We ran PBEsol on the (001) surface of Ge2Si5 in C2/m (17.6 Å film, hydrogen-capped) and found that its surface energy relative to the bulk and H2 molecules is 0.205 J/m².